Calculated properties

trigonal Cu2SnSiS4 [No. 152] by r2SCANh → unit cell volume (24 atoms) 484.6 Å³
cubic Ca2Pd21Si6 [No. 225] by r2SCAN meta-GGA → unit cell volume (116 atoms) 1795 Å³
tetragonal GdNiSi [No. 109] by HSE06 hybrid DFT → unit cell volume (Z = 4) 221.4 Å³
BaSrTi2O6 [Fm-3m] by SevenNet-0 (machine-learned potential) → unit cell volume 508.5 Å³, number of atoms in the cell 40, volume per atom 12.71 Å³